Computed values

the yttrium aluminum indium oxide Y4AlIn3O12 (space group No. 2) was studied in r²SCAN, where its unit cell volume equals 246.3 Å³ and its number of formula units Z equals 1.
Ge3P4 (space group No. 215) was studied in HSE, where its unit cell volume (7 atoms) equals 141.4 Å³ and its volume per atom equals 20.19 Å³.
Within r2SCAN+rVV10, the niobium hafnium platinum sulfide NbHfPt2S8 (space group No. 12) is found to have a unit cell volume (Z = 2) of 478.7 Å³.
Within HSE06+D3, W2S7 (space group P3m1) is found to have a unit cell volume (Z = 2) of 335.7 Å³.
Within GGA-PBEsol, the magnesium mercury zinc telluride MgHgZn2Te4 (space group No. 160) is found to have a unit cell volume (hexagonal axes) of 739.8 Å³ and a number of formula units Z of 3.
Within GGA-PBEsol, Nb2BAs (space group No. 194) is found to have a unit cell volume of 116.5 Å³ and a number of atoms in the cell of 8.
Within r²SCAN, Rh2In2Sn (space group P-3m1) is found to have a unit cell volume (5 atoms) of 95.58 Å³.
wurtzite mercuric selenide was studied in Stillinger-Weber (force field), where its unit cell volume (4 atoms) equals 112.6 Å³ and its volume per atom equals 28.15 Å³.
Within r²SCAN, Y2Cr3Sn5 (space group Ibam) is found to have a unit cell volume (40 atoms) of 916.8 Å³.
intermetallic LiHfPdGa (space group No. 216) was studied in GGA-PBEsol, where its unit cell volume equals 242.5 Å³ and its number of atoms in the cell equals 16.
Within r²SCAN, the iron bismuth fluoride FeBi2F8 (space group No. 12) is found to have a unit cell volume (22 atoms) of 319.8 Å³.
tetragonal rutile vanadium dioxide was studied in r²SCAN, where its unit cell volume (Z = 2) equals 58.35 Å³.
PdRe2O8 (space group P-3) was studied in r2SCAN+rVV10, where its unit cell volume equals 175.8 Å³, its number of formula units Z equals 1 and its volume per atom equals 15.98 Å³.
La6In2O (space group Fm-3m) was studied in r²SCAN, where its unit cell volume equals 1083 Å³ and its number of atoms in the cell equals 36.
Within r²SCAN, the barium iridium oxide Ba2IrO4 (space group No. 139) is found to have a unit cell volume (14 atoms) of 215.0 Å³ and a volume per atom of 15.36 Å³.
Within r²SCAN, intermetallic CaCd2 (space group No. 74) is found to have a unit cell volume of 313.4 Å³ and a number of atoms in the cell of 12.